Simulation summary

| Crystal | Symmetry | Functional | Volume of the conventional unit cell (Z = 1) [Å³] |
|---|---|---|---|
| triclinic (PH2F2)(BF4) | P1, #1 | r2SCAN+rVV10 | 110.7 |